According to r²SCAN, O6SnSr2Zr (P2_1/c) (at 600 kelvin) has a median free path (heat carriers) of 14 nm, a median speed (heat carriers) of 3.2 km/s and a median lifetime (heat carriers) of 4.1 ps.

At the r2SCAN+rVV10 level, Cl6CuSr2 (P2_1/c) (at 300 kelvin) shows a median free path (heat carriers) of 21 nm, a median speed (heat carriers) of 2.0 km/s and a median lifetime (heat carriers) of 8.1 ps.

At the r2SCAN+U+rVV10 level, CrMn5O12 (C2/m) (at 600 kelvin) shows a median free path (heat carriers) of 22 nm, a median speed (heat carriers) of 5.1 km/s and a median lifetime (heat carriers) of 4.0 ps.

According to r2SCAN+rVV10, Ba2Ca2OSb2 (I4/mmm) (at 600 kelvin) has a median free path (heat carriers) of 17 nm, a median speed (heat carriers) of 2.2 km/s and a median lifetime (heat carriers) of 6.9 ps.

At the r2SCAN+rVV10 level, Sr2ZnP2 (Cmc21) (at 300 K) shows a median free path (heat carriers) of 9.6 nm, a median speed (heat carriers) of 2.3 km/s and a median lifetime (heat carriers) of 4.7 ps.

According to r2SCAN+U, C2CrCsO6 (R-3) (at 300 kelvin) has a median free path (heat carriers) of 13 nm, a median speed (heat carriers) of 2.7 km/s and a median lifetime (heat carriers) of 5.5 ps.

At the r2SCAN+rVV10 level, F3OTa (Cmcm) (at 600 kelvin) shows a median free path (heat carriers) of 5.3 nm, a median speed (heat carriers) of 4.3 km/s and a median lifetime (heat carriers) of 1.2 ps.

At the r2SCAN+rVV10 level, La2ZnSe4 (Fd-3m) (at 300 K) shows a median free path (heat carriers) of 16 nm, a median speed (heat carriers) of 1.7 km/s and a median lifetime (heat carriers) of 8.7 ps.

At the r²SCAN level, GaPtTa (F-43m) (at 300 kelvin) shows a median free path (heat carriers) of 74 nm, a median speed (heat carriers) of 2.2 km/s and a median lifetime (heat carriers) of 29 ps.

At the r²SCAN level, O6Si2Zr (C2/c) (at 600 kelvin) shows a median free path (heat carriers) of 14 nm, a median speed (heat carriers) of 3.4 km/s and a median lifetime (heat carriers) of 4.2 ps.

According to r²SCAN, Al2EuS4 (Cccm) (at 600 kelvin) has a median free path (heat carriers) of 7.2 nm, a median speed (heat carriers) of 2.6 km/s and a median lifetime (heat carriers) of 2.4 ps.

According to r2SCAN+U, F15FeZr3 (R-3c) (at 600 kelvin) has a median free path (heat carriers) of 3.9 nm, a median speed (heat carriers) of 3.0 km/s and a median lifetime (heat carriers) of 1.2 ps.

According to r²SCAN, MgTiTeO6 (P-31c) (at 300 K) has a median free path (heat carriers) of 36 nm, a median speed (heat carriers) of 3.5 km/s and a median lifetime (heat carriers) of 9.9 ps.

According to r²SCAN, AgAuSe4 (P2/c) (at 600 kelvin) has a median free path (heat carriers) of 18 nm, a median speed (heat carriers) of 1.5 km/s and a median lifetime (heat carriers) of 10 ps.

According to r²SCAN, CaO12Pt2Sr7 (R32) (at 300 kelvin) has a median free path (heat carriers) of 30 nm, a median speed (heat carriers) of 2.8 km/s and a median lifetime (heat carriers) of 8.8 ps.

According to r2SCAN+rVV10, GaSe2 (P-1) (at 300 K) has a median free path (heat carriers) of 23 nm, a median speed (heat carriers) of 1.7 km/s and a median lifetime (heat carriers) of 12 ps.

At the r²SCAN level, Pt8V (I4/mmm) (at 300 kelvin) shows a median free path (heat carriers) of 12 nm, a median speed (heat carriers) of 1.8 km/s and a median lifetime (heat carriers) of 5.8 ps.

According to r²SCAN, LiCdBO3 (P-1) (at 600 K) has a median free path (heat carriers) of 31 nm, a median speed (heat carriers) of 2.7 km/s and a median lifetime (heat carriers) of 10 ps.

According to r2SCAN+U, O2V (I4/m) (at 600 kelvin) has a median free path (heat carriers) of 27 nm, a median speed (heat carriers) of 4.1 km/s and a median lifetime (heat carriers) of 5.5 ps.

According to r2SCAN+rVV10, Au3Pr3Sb4 (I-43d) (at 600 kelvin) has a median free path (heat carriers) of 27 nm, a median speed (heat carriers) of 2.0 km/s and a median lifetime (heat carriers) of 12 ps.

At the r2SCAN+rVV10 level, As4Sr3 (Fdd2) (at 300 kelvin) shows a median free path (heat carriers) of 31 nm, a median speed (heat carriers) of 2.1 km/s and a median lifetime (heat carriers) of 14 ps.

According to r²SCAN, Bi2MgPt2Zr (I-42d) (at 300 kelvin) has a median free path (heat carriers) of 72 nm, a median speed (heat carriers) of 1.8 km/s and a median lifetime (heat carriers) of 38 ps.

At the r2SCAN+U level, CrO3V (R3c) (at 600 kelvin) shows a median free path (heat carriers) of 23 nm, a median speed (heat carriers) of 4.3 km/s and a median lifetime (heat carriers) of 4.3 ps.

At the r²SCAN level, CdO6PtSr3 (R-3c) (at 600 kelvin) shows a median free path (heat carriers) of 12 nm, a median speed (heat carriers) of 2.7 km/s and a median lifetime (heat carriers) of 3.8 ps.